Simulation summary

rhombohedral Sn<sub>2</sub>SSe (R-3m); PBEsol; unit cell volume (hexagonal axes): 298.9 Å³; number of formula units Z: 3; volume per atom: 24.91 Å³
SiSn (R3m); PBEsol; unit cell volume (hexagonal axes, 42 atoms): 1131 Å³; volume per atom: 26.93 Å³